First-principles data

orthorhombic KNaAuSb (Amm2, No. 38) / r²SCAN+rVV10 shifted to the HSE06 gap / calculated E_onset − Eg 0.48 eV / energy at which direct absorption first reaches 10 per micrometre 1.76 eV / direct contribution to the absorption coefficient at 589 nm 30 per μm / ideal solar cell efficiency for a 0.5 μm thick absorber with direct absorption only 20.1 %
Mg2VNi3Bi3 (Cc) / r²SCAN shifted to the HSE06 gap / calculated E_onset − Eg 0.14 eV / energy at which direct absorption first reaches 10 per micrometre 0.49 eV / direct contribution to the absorption coefficient at 589 nm 50 per μm / ideal solar cell efficiency for a 0.5 μm thick absorber with direct absorption only 0.8 %
triclinic C19H10O3 (P-1, No. 2) / r²SCAN+rVV10 shifted to the HSE06 gap / calculated E_onset − Eg 0.33 eV / energy at which direct absorption first reaches 10 per micrometre 2.96 eV / direct contribution to the absorption coefficient at 589 nm 0.00 per μm / ideal solar cell efficiency for a 0.5 μm thick absorber with direct absorption only 7.4 %
NiMn2SnO6 (P1) / r²SCAN+U shifted to the HSE06 gap / calculated E_onset − Eg 0.01 eV / energy at which direct absorption first reaches 10 per micrometre 2.49 eV / direct contribution to the absorption coefficient at 589 nm 7.1 per μm / ideal solar cell efficiency for a 0.5 μm thick absorber with direct absorption only 26.4 %
trigonal RbPtAtO6 (P312, No. 149) / r²SCAN shifted to the HSE06 gap / calculated E_onset − Eg 0.21 eV / energy at which direct absorption first reaches 10 per micrometre 2.32 eV / direct contribution to the absorption coefficient at 589 nm 0.00 per μm / ideal solar cell efficiency for a 0.5 μm thick absorber with direct absorption only 14.0 %
monoclinic KNaAgP (P21/m, No. 11) / r²SCAN+rVV10 shifted to the HSE06 gap / calculated E_onset − Eg 0.48 eV / energy at which direct absorption first reaches 10 per micrometre 2.03 eV / ideal solar cell efficiency for a 0.5 μm thick absorber with direct absorption only 16.5 %
tetragonal Ba2NpSe2S2 (I4/mmm, No. 139) / r²SCAN+rVV10 shifted to the HSE06 gap / calculated E_onset − Eg 0.03 eV / energy at which direct absorption first reaches 10 per micrometre 2.47 eV / direct contribution to the absorption coefficient at 589 nm 0.00 per μm / ideal solar cell efficiency for a 0.5 μm thick absorber with direct absorption only 16.0 %
MgNi4O8 (R-3m) / r²SCAN+U shifted to the HSE06 gap / calculated E_onset − Eg 0.28 eV / energy at which direct absorption first reaches 10 per micrometre 3.08 eV / direct contribution to the absorption coefficient at 589 nm 0.00 per μm / ideal solar cell efficiency for a 0.5 μm thick absorber with direct absorption only 7.6 %
KLiU2S5 (I4/mcm) / r²SCAN shifted to the HSE06 gap / calculated E_onset − Eg 0.11 eV / direct contribution to the absorption coefficient at 589 nm 5.9 per μm / ideal solar cell efficiency for a 0.5 μm thick absorber with direct absorption only 22.4 %
monoclinic Mn3Ti(PO4)4 (Pm, No. 6) / r²SCAN+U shifted to the HSE06 gap / calculated E_onset − Eg 0.46 eV / energy at which direct absorption first reaches 10 per micrometre 1.62 eV / direct contribution to the absorption coefficient at 589 nm 0.00 per μm / ideal solar cell efficiency for a 0.5 μm thick absorber with direct absorption only 8.6 %
tetragonal MgGa2SnAs4 (I-42m, No. 121) / r²SCAN+rVV10 shifted to the HSE06 gap / calculated E_onset − Eg 0.07 eV / energy at which direct absorption first reaches 10 per micrometre 2.31 eV / direct contribution to the absorption coefficient at 589 nm 6.4 per μm / ideal solar cell efficiency for a 0.5 μm thick absorber with direct absorption only 30.3 %
SrCaCdAsP (Cmc21) / r²SCAN+rVV10 shifted to the HSE06 gap / calculated E_onset − Eg 0.16 eV / energy at which direct absorption first reaches 10 per micrometre 2.53 eV / direct contribution to the absorption coefficient at 589 nm 3.3 per μm / ideal solar cell efficiency for a 0.5 μm thick absorber with direct absorption only 25.1 %
monoclinic CsEuTaS4 (P21/m, No. 11) / r²SCAN+rVV10 shifted to the HSE06 gap / calculated E_onset − Eg 0.04 eV / energy at which direct absorption first reaches 10 per micrometre 2.54 eV / direct contribution to the absorption coefficient at 589 nm 0.00 per μm / ideal solar cell efficiency for a 0.5 μm thick absorber with direct absorption only 18.5 %
monoclinic K2CdSeS (P21/m, No. 11) / r²SCAN+rVV10 shifted to the HSE06 gap / calculated E_onset − Eg 0.08 eV / energy at which direct absorption first reaches 10 per micrometre 3.41 eV / direct contribution to the absorption coefficient at 589 nm 0.00 per μm / ideal solar cell efficiency for a 0.5 μm thick absorber with direct absorption only 11.0 %
Sr2SnIrO6 (P21/c) / r²SCAN shifted to the HSE06 gap / calculated E_onset − Eg 0.09 eV / energy at which direct absorption first reaches 10 per micrometre 1.67 eV / ideal solar cell efficiency for a 0.5 μm thick absorber with direct absorption only 24.2 %
monoclinic Na3Mn2SbO6 (C2/m, No. 12) / r²SCAN+U shifted to the HSE06 gap / calculated E_onset − Eg 1.16 eV / energy at which direct absorption first reaches 10 per micrometre 5.42 eV / direct contribution to the absorption coefficient at 589 nm 0.00 per μm / ideal solar cell efficiency for a 0.5 μm thick absorber with direct absorption only 1.6 %
trigonal PbGaSbO6 (P-31c, No. 163) / r²SCAN shifted to the HSE06 gap / calculated E_onset − Eg 0.09 eV / energy at which direct absorption first reaches 10 per micrometre 3.81 eV / direct contribution to the absorption coefficient at 589 nm 4.1 per μm / ideal solar cell efficiency for a 0.5 μm thick absorber with direct absorption only 27.5 %
monoclinic RbCuCl4 (C2/c, No. 15) / r²SCAN+rVV10 shifted to the HSE06 gap / calculated E_onset − Eg 0.05 eV / energy at which direct absorption first reaches 10 per micrometre 2.18 eV / direct contribution to the absorption coefficient at 589 nm 3.6 per μm / ideal solar cell efficiency for a 0.5 μm thick absorber with direct absorption only 23.9 %
tetragonal TiTaVO6 (P42nm, No. 102) / r²SCAN+U shifted to the HSE06 gap / calculated E_onset − Eg 0.12 eV / energy at which direct absorption first reaches 10 per micrometre 3.21 eV / direct contribution to the absorption coefficient at 589 nm 0.00 per μm / ideal solar cell efficiency for a 0.5 μm thick absorber with direct absorption only 6.8 %
rhombohedral Na2PbUO6 (R3, No. 146) / r²SCAN shifted to the HSE06 gap + SOC / calculated E_onset − Eg 0.19 eV / energy at which direct absorption first reaches 10 per micrometre 3.41 eV / direct contribution to the absorption coefficient at 589 nm 0.00 per μm / ideal solar cell efficiency for a 0.5 μm thick absorber with direct absorption only 5.8 %
MgCdS2 (C2/m) / r²SCAN shifted to the HSE06 gap / calculated E_onset − Eg 1.26 eV / energy at which direct absorption first reaches 10 per micrometre 4.17 eV / direct contribution to the absorption coefficient at 589 nm 0.00 per μm / ideal solar cell efficiency for a 0.5 μm thick absorber with direct absorption only 5.4 %
orthorhombic Na8As2Po (Immm, No. 71) / r²SCAN shifted to the HSE06 gap + SOC / calculated E_onset − Eg 0.16 eV / energy at which direct absorption first reaches 10 per micrometre 2.35 eV / direct contribution to the absorption coefficient at 589 nm 8.0 per μm / ideal solar cell efficiency for a 0.5 μm thick absorber with direct absorption only 20.1 %
triclinic SrMo(PO4)2 (P-1, No. 2) / r²SCAN+U shifted to the HSE06 gap / calculated E_onset − Eg 0.03 eV / energy at which direct absorption first reaches 10 per micrometre 3.75 eV / direct contribution to the absorption coefficient at 589 nm 0.00 per μm / ideal solar cell efficiency for a 0.5 μm thick absorber with direct absorption only 7.5 %
triclinic C8H8Cu2Mo4N4O13 (P-1, No. 2) / r²SCAN+rVV10 shifted to the HSE06 gap / calculated E_onset − Eg 0.13 eV / energy at which direct absorption first reaches 10 per micrometre 2.51 eV / direct contribution to the absorption coefficient at 589 nm 2.4 per μm / ideal solar cell efficiency for a 0.5 μm thick absorber with direct absorption only 20.7 %